First-principles data

r2SCAN+rVV10 with independent particles and r2SCAN+rVV10's gap, at long wavelengths predicts that HfSiTe4 in C2/m has a long-wavelength birefringence in the independent-particle approximation of 1.012 and an index of refraction n(λ → ∞) at the independent-particle level of 3.63.